{"compound": "cesium radium zinc fluoride (Cs2RaZn3F12)", "space_group": "R-3m", "method": "r2SCAN", "Zn atomic magnetic moment μ(Zn) [μ_B]": 0.22}
{"compound": "potassium scandium uranium sulfide (K3ScU2S6)", "space_group": "C2/m", "method": "r²SCAN+rVV10", "Sc atomic magnetic moment μ(Sc) [μ_B]": 0.13, "U atomic magnetic moment μ(U) [μ_B]": 2.51}
{"compound": "copper cobalt sulfide (Cu3CoS4)", "space_group": "I-42m", "method": "r2SCAN", "Co atomic magnetic moment μ(Co) [μ_B]": 1.85}
{"compound": "CrMnCo2 intermetallic", "space_group": "P4/mmm", "method": "r2SCAN", "Cr atomic magnetic moment μ(Cr) [μ_B]": 1.57, "Mn atomic magnetic moment μ(Mn) [μ_B]": 3.06, "Co atomic magnetic moment μ(Co) [μ_B]": 1.29}
{"compound": "lanthanum cobalt aluminum germanide (La2CoAl4Ge2)", "space_group": "I4/mmm", "method": "r2SCAN", "La atomic magnetic moment μ(La) [μ_B]": 0.13, "Co atomic magnetic moment μ(Co) [μ_B]": 0.07}
{"compound": "niobium vanadium sulfide (NbV2S6)", "space_group": "C2/m", "method": "r²SCAN+rVV10", "Nb atomic magnetic moment μ(Nb) [μ_B]": 0.09, "V atomic magnetic moment μ(V) [μ_B]": 1.17}
{"compound": "Np2CmO6", "space_group": "C2", "method": "r²SCAN+U", "Cm local moment mCm [μ_B]": 6.38}
{"compound": "V6Mn5Fe", "space_group": "Immm", "method": "r2SCAN", "Fe atomic magnetic moment μ(Fe) [μ_B]": 2.60}
{"compound": "thallium strontium titanium chloride (TlSrTiCl6)", "space_group": "Cc", "method": "r²SCAN+U+rVV10", "Ti atomic magnetic moment μ(Ti) [μ_B]": 0.83}
{"compound": "CrFe4Rh5 intermetallic", "space_group": "P4/mmm", "method": "r2SCAN", "Cr atomic magnetic moment μ(Cr) [μ_B]": 2.88}
{"compound": "HfZrNb4", "space_group": "F-43m", "method": "r2SCAN", "Hf atomic magnetic moment μ(Hf) [μ_B]": 0.13, "Zr atomic magnetic moment μ(Zr) [μ_B]": 0.19, "Nb atomic magnetic moment μ(Nb) [μ_B]": 0.03}
{"compound": "HfFe4Pd", "space_group": "F-43m", "method": "r2SCAN", "Hf atomic magnetic moment μ(Hf) [μ_B]": -0.46, "Fe atomic magnetic moment μ(Fe) [μ_B]": 2.64, "Pd atomic magnetic moment μ(Pd) [μ_B]": 0.28}
{"compound": "MgVNi6 intermetallic", "space_group": "P4/mmm", "method": "r2SCAN", "V atomic magnetic moment μ(V) [μ_B]": -0.22}
{"compound": "Ti5Co4Ag intermetallic", "space_group": "P4/mmm", "method": "r2SCAN", "Ag atomic magnetic moment μ(Ag) [μ_B]": 0.04}
{"compound": "SrFe12B6", "space_group": "R-3m", "method": "r2SCAN", "Sr atomic magnetic moment μ(Sr) [μ_B]": -0.08, "B atomic magnetic moment μ(B) [μ_B]": -0.21}
{"compound": "Co1 Na4 O6 Te1", "space_group": "P2/c", "method": "r²SCAN+U", "Co atomic magnetic moment μ(Co) [μ_B]": 2.61}
{"compound": "potassium cadmium plutonium telluride (KCdPuTe3)", "space_group": "Cmcm", "method": "r²SCAN+rVV10", "Pu atomic magnetic moment μ(Pu) [μ_B]": 5.00}
{"compound": "gadolinium manganese carbide (Gd3Mn2C6)", "space_group": "P63/m", "method": "r2SCAN", "Gd atomic magnetic moment μ(Gd) [μ_B]": 6.98}
{"compound": "strontium protactinium vanadium sulfide (Sr2PaVS6)", "space_group": "P21/c", "method": "r2SCAN", "Pa atomic magnetic moment μ(Pa) [μ_B]": 0.08, "V atomic magnetic moment μ(V) [μ_B]": 1.70}
{"compound": "cerium manganese chloride (CeMnCl6)", "space_group": "C2/m", "method": "r²SCAN+U+rVV10", "Ce atomic magnetic moment μ(Ce) [μ_B]": 0.12, "Mn atomic magnetic moment μ(Mn) [μ_B]": 4.45}
{"compound": "Ni2PdPt2 intermetallic", "space_group": "C2/m", "method": "r2SCAN", "Ni atomic magnetic moment μ(Ni) [μ_B]": 1.01, "Pd atomic magnetic moment μ(Pd) [μ_B]": 0.31, "Pt atomic magnetic moment μ(Pt) [μ_B]": 0.39}
{"compound": "bismuth chromium oxide (BiCrO4)", "space_group": "Fddd", "method": "r²SCAN+U", "Cr atomic magnetic moment μ(Cr) [μ_B]": 0.83}
{"compound": "potassium lithium zinc fluoride (K2LiZn3F12)", "space_group": "R-3m", "method": "r2SCAN", "Zn atomic magnetic moment μ(Zn) [μ_B]": 0.29}
{"compound": "VFePdPt intermetallic", "space_group": "I-4m2", "method": "r2SCAN", "V atomic magnetic moment μ(V) [μ_B]": -1.89, "Fe atomic magnetic moment μ(Fe) [μ_B]": 3.11, "Pd atomic magnetic moment μ(Pd) [μ_B]": 0.14, "Pt atomic magnetic moment μ(Pt) [μ_B]": 0.23}
{"compound": "η-carbide Mo3Co3C", "method": "r2SCAN", "Mo atomic magnetic moment μ(Mo) [μ_B]": 0.12}
{"compound": "rubidium copper gold bromide (RbCuAuBr6)", "space_group": "P1", "method": "r²SCAN+rVV10", "Cu atomic magnetic moment μ(Cu) [μ_B]": 0.48}
{"compound": "potassium plutonium bromide (K2PuBr5)", "space_group": "Pnma", "method": "r²SCAN+U", "Pu atomic magnetic moment μ(Pu) [μ_B]": 4.83}
{"compound": "cerium gadolinium sulfide (CeGdS3)", "space_group": "Pnma", "method": "r2SCAN", "Ce atomic magnetic moment μ(Ce) [μ_B]": 0.97}
{"compound": "CuCrSbO6", "space_group": "P42nm", "method": "r²SCAN+U", "Cu atomic magnetic moment μ(Cu) [μ_B]": 1.04, "Cr atomic magnetic moment μ(Cr) [μ_B]": -1.69}
{"compound": "Br1 Cr1 Te1", "space_group": "P3m1", "method": "r²SCAN+rVV10", "Cr atomic magnetic moment μ(Cr) [μ_B]": 3.16, "Te atomic magnetic moment μ(Te) [μ_B]": -0.23}
{"compound": "perovskite YMnO3", "method": "r²SCAN+U", "Mn atomic magnetic moment μ(Mn) [μ_B]": 3.35, "expt.": "ordered moment = 3.1 μB (orthorhombic, for Mn, helical magnetic structure, neutron diffraction)"}
{"compound": "Y12Co6Cu intermetallic", "space_group": "Im-3", "method": "r2SCAN", "Y atomic magnetic moment μ(Y) [μ_B]": -0.09, "Co atomic magnetic moment μ(Co) [μ_B]": 0.91, "Cu atomic magnetic moment μ(Cu) [μ_B]": 0.18}